Simulation summary

Mg2Pd5Y (space group I4/mmm, #139); DFT (r2SCAN); ω_p (E ∥ a) 4.3 eV; ħω_p,c 4.9 eV
LuO8RbS2 (space group P2/c, #13); DFT (r2SCAN); dE_g/dP 129 meV/GPa; calculated derivative of the band gap with respect to ln V -4.37 eV; calculated volume deformation potential of the minimum direct band gap -4.31 eV; bulk modulus 34.0 GPa
GeSe(001) (Pnma)/BiVO4(010) (C2/c) heterointerface; r2SCAN+rVV10 with HSE06 band edges; valence band offset (GeSe relative to BiVO4) 2.48 eV
AgGaY2 (space group P21/m, #11); DFT (r2SCAN); V/N 24.4 Å³/atom